Computed values

LiLa2NbO6 [P21/c] | hybrid DFT (HSE06) | theoretical energy gap 5.09 eV
SrIrAl2 [R3m] | DFT (r2SCAN) | Fermi-level DOS projected onto Sr 4d orbitals (per eV per Sr atom) 0.33 | Fermi-level DOS projected onto Ir 5d orbitals (per eV per Ir atom) 0.32 | Fermi-level DOS projected onto Al 3p orbitals (per eV per Al atom) 0.33
AgHg2PO4 [Pbam] | DFT (r2SCAN) | ΔE_f -1.31 eV atom⁻¹
Mg2MnCl6 [C2/m], FM ordering | rev-vdW-DF2 | theoretical energy gap 1.72 eV
NiTe6O13 [R-3], for T = 300 K | r2SCAN+U | lattice thermal conductivity κ_L 1.7 W m-1 K-1 | phonon thermal conductivity of the isotopically pure crystal 1.7 W m-1 K-1 | lattice thermal conductivity κ_L for 100 nm grains 1.3 W m-1 K-1 | lattice thermal diffusivity 0.75 mm²/s | isochoric heat capacity per unit volume 2.30 MJ/(m³ K) | C_v-weighted anharmonic phonon linewidth as % of frequency 3.3
HfMo2S8 [P-3m1] | DFT (PBEsol) (remark: doubtful) | hole conductivity effective mass (directional harmonic mean) 0.794 mₑ
Ba2Eu2Cu2Ti2O11 [P4/mmm] | r2SCAN+U | Cu NQCC (absolute value) 64.2 MHz | highest zero-field quadrupole resonance frequency of the Cu nuclei 32.1 MHz | electric field gradient V_zz at Ti -3.88 ×10²¹ V/m² | electric field gradient asymmetry η at the titanium nucleus 0.00 | Ti NQCC (absolute value) 23.2 MHz | highest zero-field quadrupole resonance frequency of the Ti nuclei 4.96 MHz
La3IrGa [P-1] | DFT (r2SCAN) | DOS at the Fermi level 0.74 per eV per atom
KMn2InBr6 [C2/c] | r2SCAN+U+rVV10 | electric field gradient V_zz at K -0.71 ×10²¹ V/m² | electric field gradient asymmetry η at the potassium nucleus 0.41 | K NQCC (absolute value) 1.04 MHz | highest zero-field quadrupole resonance frequency of the K nuclei 0.535 MHz | electric field gradient V_zz at Mn 4.00 ×10²¹ V/m² | electric field gradient asymmetry η at the manganese nucleus 0.65
MoGe [P213] | DFT (r2SCAN) | cell volume per atom 15.4 Å³/atom
Sc3Zn2Al4 [C2/m] | DFT (r2SCAN) | average atomic basin volume of scandium from Bader analysis 12.2 Å^3 | average atomic basin volume of zinc from Bader analysis 23.9 Å^3 | average atomic basin volume of aluminum from Bader analysis 19.1 Å^3
CaMn2O4 [Fdd2] | r2SCAN+U | bulk elastic modulus 104 GPa